Task: estimate the r2SCAN result for rock-salt YSb in Fm-3m.
Answer: density of states within about 0.2 eV of the Fermi energy 0.110 states/eV per atom, ħω_p (directional average) 2.111 eV and ρ × λ (directional average) 77.38 10⁻¹⁶ Ω m²

Q: What does LDA give for body-centered cubic Rb (+1.6% equibiaxial strain in (001), other strain components zero)?
A: The density of states within about 0.2 eV of the Fermi energy is 0.894 states/eV per atom, the ⟨v_F⟩ is 7.084 10⁵ m/s, the strain energy is 0.638 meV atom⁻¹ and the average in-plane stress (tensile positive) is 0.100 GPa.